DFT results

r2SCAN+rVV10 with HSE06 band edges predicts that orthorhombic Sb2S3(100)/rhombohedral Ba2NF(10-14) has a valence band offset E_v(Sb2S3) − E_v(Ba2NF) of -1.03 eV and a conduction band offset E_c(Sb2S3) − E_c(Ba2NF) of -1.09 eV.

r2SCAN+rVV10 with HSE06 band edges gives cubic RbI(100)/orthorhombic Sr3P4(110) a valence band offset E_v(RbI) − E_v(Sr3P4) of -3.07 eV and a conduction band offset E_c(RbI) − E_c(Sr3P4) of 0.03 eV.

r2SCAN+rVV10 with HSE06 band edges gives Fm-3m PbS(110) on F-43m CdTe(110), fit 2 a valence band offset E_v(PbS) − E_v(CdTe) of 0.507 eV and a conduction band offset E_c(PbS) − E_c(CdTe) of -0.341 eV.

r2SCAN+rVV10 with dielectric-dependent hybrid r2SCAN band edges gives tetragonal CdSnAs2(100)/cubic CuI(100), fit 2 (remark: not checked against measurements) a valence band offset E_v(CdSnAs2) − E_v(CuI) of 0.85 eV and a conduction band offset E_c(CdSnAs2) − E_c(CuI) of -1.89 eV.

r2SCAN+rVV10 with HSE06 band edges predicts that rhombohedral LaAlO3(10-11)/tetragonal GeO2(101) has a valence band offset E_v(LaAlO3) − E_v(GeO2) of -1.67 eV and a conduction band offset E_c(LaAlO3) − E_c(GeO2) of -0.18 eV.

r2SCAN+rVV10 with HSE06 band edges predicts that monoclinic TiS3(001)/cubic Si(100), fit 3 has a valence band offset E_v(TiS3) − E_v(Si) of -0.103 eV and a conduction band offset E_c(TiS3) − E_c(Si) of -0.132 eV.

r2SCAN+rVV10 with HSE06 band edges predicts that cubic CdS(110)/hexagonal CaIn2P2(10-10) has a valence band offset E_v(CdS) − E_v(CaIn2P2) of -2.45 eV and a conduction band offset E_c(CdS) − E_c(CaIn2P2) of -1.48 eV.

r2SCAN+rVV10 with HSE06 band edges predicts that orthorhombic Ba2ZnBi2(010)/cubic Lu2Ti2O7(100) has a valence band offset E_v(Ba2ZnBi2) − E_v(Lu2Ti2O7) of 4.20 eV and a conduction band offset E_c(Ba2ZnBi2) − E_c(Lu2Ti2O7) of -0.04 eV.

r2SCAN+rVV10 with HSE06 band edges predicts that tetragonal CuGaSe2(110)/zinc-blende BeTe(110) has a valence band offset E_v(CuGaSe2) − E_v(BeTe) of -0.122 eV and a conduction band offset E_c(CuGaSe2) − E_c(BeTe) of -1.14 eV.

r2SCAN+rVV10 with HSE06 band edges predicts that P63mc AlN(10-10) on I41/amd ScVO4(110) has a valence band offset E_v(AlN) − E_v(ScVO4) of 1.37 eV and a conduction band offset E_c(AlN) − E_c(ScVO4) of 2.87 eV.

r2SCAN+rVV10 with HSE06 band edges gives F-43m ZnS(111)B on R-3m SrUO4(01-12), fit 3 a valence band offset E_v(ZnS) − E_v(SrUO4) of 1.05 eV and a conduction band offset E_c(ZnS) − E_c(SrUO4) of 1.10 eV.

r2SCAN+rVV10 with HSE06 band edges gives monoclinic SrBi2O4(100)/pyrochlore La2Zr2O7(110) a valence band offset E_v(SrBi2O4) − E_v(La2Zr2O7) of 0.625 eV and a conduction band offset E_c(SrBi2O4) − E_c(La2Zr2O7) of -1.39 eV.

r2SCAN+rVV10 with HSE06 band edges gives zinc-blende AlSb(110)/rhombohedral CuAlO2(01-12) a valence band offset E_v(AlSb) − E_v(CuAlO2) of 2.17 eV and a conduction band offset E_c(AlSb) − E_c(CuAlO2) of 0.232 eV.

r2SCAN+rVV10 with HSE06 band edges predicts that rhombohedral CaSnF6(01-12)/orthorhombic ScAlN2(100) [wurtzite (11-20)] has a valence band offset E_v(CaSnF6) − E_v(ScAlN2) of -3.86 eV and a conduction band offset E_c(CaSnF6) − E_c(ScAlN2) of -0.100 eV.

r2SCAN+rVV10 with HSE06 band edges predicts that C2/m In2Ge2O7(110) on C2/m Y2Si2O7(110) has a valence band offset E_v(In2Ge2O7) − E_v(Y2Si2O7) of 0.371 eV and a conduction band offset E_c(In2Ge2O7) − E_c(Y2Si2O7) of -2.37 eV.

r2SCAN+rVV10 with HSE06 band edges predicts that orthorhombic Sr2Ta2O7(010)/tetragonal AlInAs2(100) [zincblende (110)] has a valence band offset E_v(Sr2Ta2O7) − E_v(AlInAs2) of -4.08 eV and a conduction band offset E_c(Sr2Ta2O7) − E_c(AlInAs2) of -1.12 eV.

r2SCAN+rVV10 with HSE06 band edges predicts that Fm-3m NaCl(110) on Pm-3m Ca3BiN(110) has a valence band offset E_v(NaCl) − E_v(Ca3BiN) of -4.61 eV and a conduction band offset E_c(NaCl) − E_c(Ca3BiN) of 1.36 eV.

r2SCAN+rVV10 with HSE06 band edges predicts that Pmn21 Cu2CdGeS4(010) on Pmn21 Cu2CdSiSe4(010) has a valence band offset E_v(Cu2CdGeS4) − E_v(Cu2CdSiSe4) of -0.19 eV and a conduction band offset E_c(Cu2CdGeS4) − E_c(Cu2CdSiSe4) of -0.06 eV.

r2SCAN+rVV10 with HSE06 band edges predicts that cubic Ge(110)/orthorhombic LaScO3(100) has a valence band offset E_v(Ge) − E_v(LaScO3) of 3.91 eV and a conduction band offset E_c(Ge) − E_c(LaScO3) of -1.25 eV.

r2SCAN+rVV10 with HSE06 band edges predicts that tetragonal Ba2SnO4(001)/perovskite PrScO3(101) (remark: 4f levels left out) has a valence band offset E_v(Ba2SnO4) − E_v(PrScO3) of -0.03 eV and a conduction band offset E_c(Ba2SnO4) − E_c(PrScO3) of -1.68 eV.

r2SCAN+rVV10 with HSE06 band edges gives cubic KCl(100)/tetragonal InGaSb2(001) [zincblende (100)] a valence band offset E_v(KCl) − E_v(InGaSb2) of -4.15 eV and a conduction band offset E_c(KCl) − E_c(InGaSb2) of 2.33 eV.

r2SCAN+rVV10 with HSE06 band edges predicts that tetragonal AgInS2(103)/tetragonal AgGaSe2(103), fit 4 (remark: not checked against measurements) has a valence band offset E_v(AgInS2) − E_v(AgGaSe2) of -0.34 eV and a conduction band offset E_c(AgInS2) − E_c(AgGaSe2) of -0.27 eV.

r2SCAN+rVV10 with HSE06 band edges predicts that P-3m1 Pr2O2S(01-11) on Cmcm BaZnOS(010) (remark: 4f levels left out) has a valence band offset E_v(Pr2O2S) − E_v(BaZnOS) of 0.08 eV and a conduction band offset E_c(Pr2O2S) − E_c(BaZnOS) of 0.58 eV.

r2SCAN+rVV10 with HSE06 band edges gives fergusonite PrNbO4(110)/scheelite-type CaZnF4(101) (remark: 4f levels left out) a valence band offset E_v(PrNbO4) − E_v(CaZnF4) of 2.23 eV and a conduction band offset E_c(PrNbO4) − E_c(CaZnF4) of -0.350 eV.